Simulation summary

formula; symmetry; system; theory; remark; result; experiment
CaCu5-type LaCo5; -; -; r2SCAN + SOC; -; "magneto-crystalline anisotropy energy density K_MCA 6.84 MJ/m³; anisotropy energy E_ani 0.75 meV per magnetic atom; μ₀H_K 16 T; hardness parameter κ 2.78; theoretical maximum energy product 222 kJ/m³; μ₀M_spin 1.06 T"; magnetic anisotropy constant = 6.5 MJ/m³ (CaCu5 type, Ku, easy axis c), saturation magnetisation = 0.91 T (CaCu5 type, 298 K)
tetragonal ZrOS; P4/nmm; -; r²SCAN; -; "square root of the per-axis mean-square displacement (MSD) of Zr at 0 K 0.033 Å; square root of the per-axis mean-square displacement (MSD) of O at 0 K 0.050 Å; square root of the per-axis mean-square displacement (MSD) of S at 0 K 0.046 Å"; -
Ho6Ni2Ga; Immm, No. 71; -; r²SCAN; -; "bare plasma frequency ωpl 1.81 eV; square root of the mean-square Fermi velocity 1.88 ×10⁵ m/s; ρ0λ product 31.3 ×10⁻¹⁶ Ω m²; smallest principal plasma frequency 1.60 eV; maximum plasma frequency 2.05 eV; ρλ product along the best axis 24.9 ×10⁻¹⁶ Ω m²"; -
BiPdSbO6; P312; -; r²SCAN; -; "electric field gradient (EFG) Vzz at bismuth nuclei -12.8 ×10²¹ V/m²; Bi-site field-gradient asymmetry parameter 0.00; Bi quadrupolar coupling constant CQ (absolute value) 130 MHz; Bi NQR frequency ν_NQR (highest line) 21.7 MHz; electric field gradient (EFG) Vzz at antimony nuclei 5.87 ×10²¹ V/m²; Sb-site field-gradient asymmetry parameter 0.00"; -
LiHSeO3; P212121, No. 19; at T = 300 K; r²SCAN; -; median phonon group velocity (heat-carrying modes) 1.8 km/s; -
SrCdC2N4; P2/m, No. 10; -; PET-OMAD-S (machine-learned potential); -; volume per atom 14.7 Å³ per atom; -
C15 TaV2; Fd-3m; -; r²SCAN; -; "electron–phonon coupling constant λ 1.09; proportion of the total e-ph coupling strength λ carried by the three lowest-lying branches 30 %; superconducting transition temperature 14 K; anisotropic superconducting transition temperature 17 K; critical temperature Tc estimated with McMillan's equation 14 K; Tc (Allen-Dynes) 15 K"; superconducting temperature = 3.6 K (C-15)
LaV2O6; C2/m, No. 12; (010) biaxial strain, ε∥ = +3%, ε⊥ = 0; GGA-PBEsol; -; net magnetic moment μ 0.11 μB/atom; -
film of YNi2(100) (Fd-3m) on K2Se3(010) (Cmc21); -; -; r2SCAN+rVV10; this method failed a lab check: work of separation; W_sep 2.74 J/m²; -
Li3V2O2(PO4)2; P-1, No. 2; -; r2SCAN+U shifted to the HSE06 gap; -; "refractive index in the long-wavelength limit 1.97; electronic part of the relative permittivity (εel) 3.88; refractive index at 589 nm 2.29; zero-frequency electronic birefringence Δn(0) 0.516; birefringence Δn at 589 nm 1.181; threshold energy for direct absorption of 1 per micrometer 2.34 eV"; -
Ca3Mg2Sb4; C2/m, No. 12; -; r2SCAN+rVV10; -; density of states at the Fermi level 0.12 per eV per atom; -
Ti2Mn3Ge; P63/mmc; -; r²SCAN; -; net magnetic moment μ 0.18 μB/atom; -